First-principles data

crystal & symmetry & experiment & method & result \\
\hline
C6H8CoO4 & C2/c & - & r2SCAN+rVV10 & phonon entropy S_ph(50 K) 15 J/(mol K); phonon entropy S_ph(100 K) 53 J/(mol K); phonon entropy S_ph(200 K) 131 J/(mol K); phonon entropy S_ph(298 K) 198 J/(mol K); phonon entropy S_ph(600 K) 369 J/(mol K); phonon entropy S_ph(1000 K) 540 J/(mol K) \\
Ba3ScIn4 & P4/mmm & - & r2SCAN & energy above hull (E_hull) 84 meV atom⁻¹; cohesion energy 2.96 eV atom⁻¹; total density of states (TDOS) at E_F 0.68 per eV per atom; bare electronic specific heat coefficient γ 12.88 mJ/(mol K²); calculated density 5.69 g/cc \\
Cr3B4 & Immm & - & r2SCAN & bulk modulus at room temperature 202 GPa; heat capacity at constant pressure (T = 300 K) 118.3 J/(mol K); heat capacity per unit mass at room temperature 0.593 J/g·K; electronic heat capacity 2.1 J/(mol K) \\
Sn-substituted Ag3In (2 of 5 In sites) & - & - & r2SCAN & relative volume change upon formation from the pure elements -5.66 %; formation enthalpy -0.0176 eV/atom; energy above the convex hull of competing phases 0.016 eV/atom \\
Pd5Ag & Cmmm & - & r2SCAN & energy above hull (E_hull) 11 meV atom⁻¹; cohesion energy 3.91 eV atom⁻¹; total density of states (TDOS) at E_F 1.20 per eV per atom; bare electronic specific heat coefficient γ 16.98 mJ/(mol K²); calculated density 11.58 g/cc \\
tetragonal Cu2S & - & Cu2S (α): standard entropy 121 J/(mol K) (298.15 K) & r2SCAN & phonon entropy S_ph(50 K) 12.9 J/(mol K); phonon entropy S_ph(100 K) 38.1 J/(mol K); phonon entropy S_ph(200 K) 77.7 J/(mol K); phonon entropy S_ph(298 K) 104.4 J/(mol K); phonon entropy S_ph(600 K) 154.8 J/(mol K); phonon entropy S_ph(1000 K) 192.6 J/(mol K) \\
Sc2TaPt9 & P4/mmm & - & r2SCAN & energy above hull (E_hull) 0.0 meV atom⁻¹; cohesion energy 6.62 eV atom⁻¹; total density of states (TDOS) at E_F 0.32 per eV per atom; bare electronic specific heat coefficient γ 9.0 mJ/(mol K²); calculated density 17.84 g/cc; formation energy with SOC -0.996 eV atom⁻¹ \\
CuNb2Sb3 & P-4m2 & - & PBEsol+DMFT & electronic specific-heat coefficient γ 9.750 mJ/(mol K²) \\